DFT results

We ran HSE06 hybrid DFT on cubic NaLiSe (F-43m, no. 216) (remark: doubtful: it includes the strain energy of another functional's geometry) and found that its E_mix (ref. Li₂Se and Na₂Se, both Fm-3m) is 64.28 meV/atom.